First-principles data

Compound; Symmetry; System; Method; Remark; Result; measured
Li2NaCs2I5; C2/m; -; r2SCAN+rVV10; -; "vibrational entropy (50 K) 129 J/(mol K); vibrational entropy (100 K) 250 J/(mol K); vibrational entropy (200 K) 400 J/(mol K); vibrational entropy (298 K) 495 J/(mol K); vibrational entropy (600 K) 665 J/(mol K); vibrational entropy (1000 K) 792 J/(mol K)"; -
CoRu3MoTi3; P4mm; under biaxial strain of +1% in the (100) plane; PBEsol+DMFT; -; electronic heat capacity coefficient γ 33.640 mJ/(mol K²); -
Ca4Mn3RuSi4; P-4m2; -; r2SCAN meta-GGA; -; "energy above hull 34 meV/atom; cohesive energy 4.12 eV/atom; states at Fermi level 0.27 per eV per atom; unenhanced Sommerfeld coefficient 7.6 mJ/(mol K²); density 3.69 g/cm³"; -
a-GeAsSeS (atomic ratio Ge:As:Se:S = 27:23:44:6); -; -; r2SCAN+rVV10; a learned potential made the glass; "vibrational entropy at 300 K 4.63 k_B per atom; zero-point energy 29.5 meV/atom"; -
Nb4N5; I4/m; -; r2SCAN meta-GGA; -; "energy above hull 26 meV/atom; cohesive energy 6.75 eV/atom; states at Fermi level 0.20 per eV per atom; unenhanced Sommerfeld coefficient 4.14 mJ/(mol K²); density 7.24 g/cm³"; -
In2BaSb; P4mm; -; r2SCAN+rVV10; -; "energy above hull 77 meV/atom; cohesive energy 3.22 eV/atom; states at Fermi level 0.22 per eV per atom; unenhanced Sommerfeld coefficient 2.12 mJ/(mol K²); density 6.12 g/cm³; formation energy with spin-orbit coupling -0.641 eV/atom"; -
Ir3RhAl4; I4/mmm; (100) surface, 4.2 Å film; PBEsol+DMFT; -; electronic heat capacity coefficient γ 10.008 mJ/(mol K²); -
CaLaNiFeO6; Pc; -; r2SCAN+U; -; "isochoric heat capacity (50 K) 26 J/(mol K); isochoric heat capacity (100 K) 82 J/(mol K); isochoric heat capacity (200 K) 165 J/(mol K); isochoric heat capacity (298 K) 203 J/(mol K); isochoric heat capacity (600 K) 236 J/(mol K); isochoric heat capacity (1000 K) 244 J/(mol K)"; -
IrCo6Ni5; Immm; -; PBEsol+DMFT; -; electronic heat capacity coefficient γ 217.7 mJ/(mol K²); -
IrMnTiSi; F-43m; -; r2SCAN meta-GGA; -; "vibrational entropy (50 K) 4.0 J/(mol K); vibrational entropy (100 K) 20.8 J/(mol K); vibrational entropy (200 K) 61.6 J/(mol K); vibrational entropy (298 K) 94.4 J/(mol K); vibrational entropy (600 K) 159.6 J/(mol K); vibrational entropy (1000 K) 209.2 J/(mol K)"; -
a-InSe (atomic ratio In:Se = 9:91); -; -; r2SCAN+rVV10; a learned potential made the glass; "vibrational entropy at 300 K 5.35 k_B per atom; zero-point energy 23.7 meV/atom"; -
dinickel germanide (Ni2Ge); Pnma; -; r2SCAN meta-GGA; -; "energy above hull 3 meV/atom; cohesive energy 4.65 eV/atom; states at Fermi level 0.51 per eV per atom; unenhanced Sommerfeld coefficient 3.60 mJ/(mol K²); density 9.10 g/cm³"; -
ZrCoCu2; Fmmm; -; PBEsol+DMFT; -; electronic heat capacity coefficient γ 3.852 mJ/(mol K²); -
LaRh3B2; P6/mmm; -; r2SCAN meta-GGA; -; "density at 300 K 9.41 g/cm³; static bulk modulus 208 GPa; bulk modulus at 0 K 204 GPa; bulk modulus at 300 K 199 GPa; heat capacity at constant pressure at 300 K 136.2 J/(mol K); specific heat at 300 K 0.291 J/(g K)"; -
Cu2Ni3La; P6/mmm; -; r2SCAN, harmonic; -; "ratio of the lowest phonon gap's upper edge to its lower (1 if there is no gap) by r2SCAN 1; zero-point energy by r2SCAN 30.1 meV per atom; vibrational entropy at 298 K by r2SCAN 205.2 J/(mol K)"; -
GaRh2Pt; Cmmm; -; PBEsol+DMFT; -; electronic heat capacity coefficient γ 8.004 mJ/(mol K²); -
K2NiF4-type VSr2O4; -; -; PBEsol+DMFT; -; electronic heat capacity coefficient γ 34.440 mJ/(mol K²); -
FeBaP(100) slab; P4/nmm; 11.4 Å thick film; PBEsol+DMFT; -; electronic heat capacity coefficient γ 12.567 mJ/(mol K²); -
a-Hf20.4Ti8.2Mg7.1O64.3; -; -; r2SCAN+rVV10; a learned potential made the glass; "vibrational entropy at 300 K 2.29 k_B per atom; zero-point energy 70.3 meV/atom"; -
Ta2V3Si; P63/mmc; -; r2SCAN meta-GGA; -; "isochoric heat capacity (50 K) 30.0 J/(mol K); isochoric heat capacity (100 K) 79.2 J/(mol K); isochoric heat capacity (200 K) 122.4 J/(mol K); isochoric heat capacity (298 K) 136.2 J/(mol K); isochoric heat capacity (600 K) 145.8 J/(mol K); isochoric heat capacity (1000 K) 148.2 J/(mol K)"; -
LaBa2GeS5; Cmc2_1; -; r2SCAN+rVV10; -; "energy above hull 69 meV/atom; cohesive energy 5.05 eV/atom; states at Fermi level 0.04 per eV per atom; unenhanced Sommerfeld coefficient 0.81 mJ/(mol K²); density 4.33 g/cm³"; -
Y4AsSe3; I4/mmm; -; r2SCAN meta-GGA; -; "energy above hull 2 meV/atom; cohesive energy 5.37 eV/atom; states at Fermi level 0.40 per eV per atom; unenhanced Sommerfeld coefficient 7.60 mJ/(mol K²); density 5.75 g/cm³"; -
Ag2SeO4; Fddd; -; r2SCAN meta-GGA; -; "vibrational entropy (50 K) 42.0 J/(mol K); vibrational entropy (100 K) 92.4 J/(mol K); vibrational entropy (200 K) 165.2 J/(mol K); vibrational entropy (298 K) 217.7 J/(mol K); vibrational entropy (600 K) 324.1 J/(mol K); vibrational entropy (1000 K) 409.5 J/(mol K)"; standard entropy = 202 J/(mol K) (298.15 K)
Os4FeGa5; P4/mmm; -0.8% biaxial strain in the (110) plane; PBEsol+DMFT; -; electronic heat capacity coefficient γ 27.32 mJ/(mol K²); -
Ti3CuSr4O12; Im-3m; -; r2SCAN meta-GGA; -; "energy above hull 56 meV/atom; cohesive energy 5.91 eV/atom; states at Fermi level 0.29 per eV per atom; unenhanced Sommerfeld coefficient 13.6 mJ/(mol K²); density 5.29 g/cm³"; -
CuTa2O6; P-1; -; r2SCAN meta-GGA; -; "isochoric heat capacity (50 K) 27.9 J/(mol K); isochoric heat capacity (100 K) 72.0 J/(mol K); isochoric heat capacity (200 K) 134.1 J/(mol K); isochoric heat capacity (298 K) 167.4 J/(mol K); isochoric heat capacity (600 K) 205.2 J/(mol K); isochoric heat capacity (1000 K) 216.9 J/(mol K)"; -
NiPrC2; Amm2; -; r2SCAN meta-GGA; -; "energy above hull 0.0 meV/atom; states at Fermi level 0.41 per eV per atom; unenhanced Sommerfeld coefficient 3.88 mJ/(mol K²); density 6.87 g/cm³"; -
PdMg2Si2; C2/m; -; r2SCAN meta-GGA; -; "energy above hull 21 meV/atom; cohesive energy 3.75 eV/atom; states at Fermi level 0.25 per eV per atom; unenhanced Sommerfeld coefficient 2.90 mJ/(mol K²); density 4.10 g/cm³"; -
In3Bi2O8; C2/m; -; r2SCAN meta-GGA; -; "energy above hull 101 meV/atom; cohesive energy 4.13 eV/atom; states at Fermi level 0.33 per eV per atom; unenhanced Sommerfeld coefficient 10.0 mJ/(mol K²); density 7.81 g/cm³; formation energy with spin-orbit coupling -1.397 eV/atom"; -
AgNa6Br8; Fm-3m; -; r2SCAN+rVV10; -; "energy above hull 24 meV/atom; cohesive energy 2.93 eV/atom; states at Fermi level 0.35 per eV per atom; unenhanced Sommerfeld coefficient 12.4 mJ/(mol K²); density 3.67 g/cm³"; -
TiAl; P63/mmc; -; PBEsol+DMFT; -; electronic heat capacity coefficient γ 6.470 mJ/(mol K²); -
zircon-type YAsO4; I41/amd; -; r2SCAN, quasi-harmonic to first order, at constant pressure, with the electrons' part, if any; -; heat capacity at constant pressure at 300 K by r2SCAN 110.4 J/(mol K); heat capacity = 120.75 J/(mol K) (single crystal, 298.15 K)